Th3CsTe6 (P-31m)
functional: r2SCAN+rVV10
total magnetic moment: 0.00 μB/formula unit

IrSi64 (P-43m)
functional: r2SCAN
net moment per formula unit: 0.90 μB

Au3SrGe (P4/nmm)
functional: r2SCAN
total spin moment per formula unit: 0.00 μB

melilite-type ZnCa2Si2O7
functional: r2SCAN
magnetic moment: 0.00 μB/formula unit